Computed values

With r²SCAN+rVV10, we obtain for Br8 H2 K1 Sb1 (P1̄) an energy above hull (E_hull) of 19 meV per atom, a cohesion energy of 2.34 eV/atom, a ρ of 3.70 g/cm^3 and an energy of formation including the spin-orbit interaction of -0.649 eV/atom. Calculations on N3 Re1 Sr1 (C2/c) with DFT-r2SCAN yield an energy above hull (E_hull) of 0.0 meV per atom, a cohesion energy of 5.43 eV/atom, a ρ of 6.21 g/cm^3 and an energy of formation including the spin-orbit interaction of -0.675 eV/atom. Calculations on silver oxide (Ag₂O) (Cmcm) with DFT-r2SCAN yield an energy above hull (E_hull) of 29 meV per atom, a cohesion energy of 2.98 eV/atom and a ρ of 8.15 g/cm^3. Experiment gives Ag2O (Pn-3m) a cohesive energy of 849.32 kJ/mol (enthalpy of atomisation at 298 K) and a density of 7.14 g/cm³ (298 K). Calculations on Cl1 Cs2 N3 (P4/mbm) with r²SCAN+rVV10 yield an energy above hull (E_hull) of 1 meV per atom, a cohesion energy of 3.82 eV/atom and a ρ of 3.77 g/cm^3.